Sr4P2O(001) [I4/mmm] covered by AuSn(10-11) [P63/mmc] by r2SCAN+rVV10 (remark: this method failed a lab check: work of separation) → ideal work of separation (W_sep) 1.35 J m-2
P63/mmc PtSn(10-10) on P4/mmm Sr2Nb5O9(001) by r2SCAN+rVV10 → ideal work of separation (W_sep) 1.27 J m-2, shortest film–substrate distance 2.20 angstrom, contact potential 3.46 eV
CuAu(101) on top of NaCl(001) by r2SCAN+rVV10 (remark: this method failed a lab check: a work of adhesion's change between two substrates) → separation work 0.40 J m-2, effective work of adhesion min(W_sep, 2γ_metal) 0.40 J m-2, equilibrium wetting angle θeq 136 °
P31c Si3N4(10-10) on P-4m2 AlGaAs2(112) [zincblende (110)] by r2SCAN+rVV10 → ideal work of separation (W_sep) 2.00 J m-2, shortest film–substrate distance 1.86 angstrom, interfacial dipole shift 1.68 eV
ScPt(110) [Pm-3m] covered by Li(110) [Im-3m] by r2SCAN+rVV10 → ideal work of separation (W_sep) 1.65 J m-2, shortest film–substrate distance 2.56 angstrom, contact potential -0.426 eV
Ir(111) on top of LiNbO3(11−20) by r2SCAN+rVV10 (remark: this method failed a lab check: a work of adhesion's change between two substrates) → separation work 1.34 J m-2, effective work of adhesion min(W_sep, 2γ_metal) 1.34 J m-2, equilibrium wetting angle θeq 123 °
AgCuS(010) [Cmcm] covered by Rb2Te(110) [Fm-3m] by r2SCAN+rVV10 → ideal work of separation (W_sep) 0.72 J m-2, shortest film–substrate distance 2.52 angstrom, interfacial dipole shift -2.26 eV
GaSb(110) [F-43m] covered by Ti5Se4(100) [I4/m] by r2SCAN+rVV10 (remark: this method failed a lab check: work of separation) → ideal work of separation (W_sep) 0.47 J m-2